Simulation summary

When Y3RhPt2ZnIn2 (Amm2, no. 38) is calculated with r2SCAN, the real part of the dielectric function at 633 nm is -0.66 and the optical dielectric constant (imaginary part, 633 nm) is 12.
When Sc7P3 (P63mc) is calculated with r2SCAN, the elastic stiffness C11 is 164 GPa, the elastic stiffness C12 is 61.0 GPa, the elastic stiffness C13 is 55.9 GPa, the elastic stiffness C33 is 110 GPa and the elastic stiffness C44 is 53.5 GPa.
When Ca10(PO4)6Se (P-3) is calculated with HSE06, the electronic contribution to the dielectric constant is 2.88, the refractive index is 1.70, the optical anisotropy Δn is 0.006, the below-gap reflectance is 0.067 and the electronic part of the polarisability (αel) is 49.0 Å³ per formula unit.
When a Cu(Si) center in Tb3CuSiSe7 (P6_3, no. 173) is calculated with r2SCAN with HSE06 band edges, the unpaired-electron count n_unp at a net charge of 0 is 3, the unpaired-electron count n_unp at a net charge of -2 is 1 and the unpaired-electron count n_unp at a net charge of -3 is 0.00.
When Cr2Mn (Cmcm) is calculated with mBEEF, the density of states within about 0.2 eV of the Fermi energy is 1.064 states/eV per atom.
We ran r2SCAN on the potassium manganese sulfide K2Mn3S4 (P2/c, no. 13) and found that its largest sphere-integrated spin magnetic moment is 4.08 μB.
When the lanthanum zinc nitride La3ZnN (Pm-3m, no. 221) is calculated with r2SCAN+rVV10, the bare plasma frequency ωpl is 4.43 eV, the square root of the mean-square Fermi velocity is 4.99 ×10⁵ m/s and the λ × ρ0 is 13.0 ×10⁻¹⁶ Ω m².
We ran r2SCAN on Na10CaSn12 (I-43m) and found that its ΔE_hull is 0.0 meV atom⁻¹, its energy of cohesion is 2.59 eV per atom, its mass per unit volume is 3.99 g/cm3 and its E_form (SOC) is -0.328 eV per atom.
When a-Sn0.71In0.29Ox is calculated with r2SCAN+rVV10 (remark: a learned potential made the glass), the dens. is 6.75 g/cm3.
When the lutetium nickel silicide LuNiSi (I4_1md, no. 109) (on the lattice of CeNiSi) is calculated with MACE-MPA-0 (machine-learned potential), the elastic constant C44 is 32.91 GPa, the Poisson's ratio (Voigt–Reuss–Hill average) is 0.316, the longitudinal sound velocity vl (polycrystalline) is 3.798 km/s, the isotropic aggregate VS is 1.970 km/s and the Debye temperature from elastic constants is 245.8 K.
When the gadolinium ruthenium germanide GdRu2Ge2 (I4/mmm, no. 139) is calculated with r2SCAN, the magnitude of the Ru quadrupole coupling constant is 49.4 MHz, the Ru NQR frequency ν_NQR (highest line) is 14.8 MHz, the EFG Vzz (Ge) is 7.21 ×10²¹ V/m², the EFG asymmetry (Ge) is 0.00, the magnitude of the Ge quadrupole coupling constant is 34.2 MHz and the Ge NQR frequency ν_NQR (highest line) is 5.69 MHz.
We ran r2SCAN on ordered Hf0.5Ti0.5Fe2 (P-3m1, no. 164) and found that its Fermi-level density of states g(EF) in the presence of SOC is 0.50 per eV per atom and its E_coh with spin-orbit coupling is 5.08 eV per atom.